Compound	Symmetry	System	Method	Defect formation energy E_form of a closely spaced antisite pair [eV]
hexagonal YZnAl	P63/mmc	Al_Zn + Zn_Al antisite pair, charge: 0	r²SCAN	0.02